compound & symmetry & case & method & isomer shift (IS) at the Ir site relative to Ir metal [mm/s] \\
\hline
IrCu$_{2}$Zn & P4/mmm, no. 123 & Mössbauer hyperfine parameters of 193Ir & r2SCAN & -0.65 \\
La$_{4}$IrPTe$_{2}$ & P2/m, no. 10 & Mössbauer hyperfine parameters of 193Ir & r²SCAN+rVV10 & 3.61 \\
VRh$_{2}$Ir & Ama2, no. 40 & Mössbauer hyperfine parameters of 193Ir & r2SCAN & 1.09 \\
FeCoRhIr & Pmmm, no. 47 & Mössbauer hyperfine parameters of 193Ir & r2SCAN & 0.58 \\
ScIrSi$_{2}$ & Pnma, no. 62 & Mössbauer hyperfine parameters of 193Ir & r2SCAN & -0.08 \\
Cr3RhIr4 & I4/mmm & 193Ir Mössbauer spectrum & r2SCAN & 1.01 \\
CaRhIrSn$_{2}$ & P4/nmm, no. 129 & Mössbauer hyperfine parameters of 193Ir & r2SCAN & 0.43 \\
IrCuGa$_{4}$ & I4$_{1}$/amd, no. 141 & Mössbauer hyperfine parameters of 193Ir & r2SCAN & 0.69 \\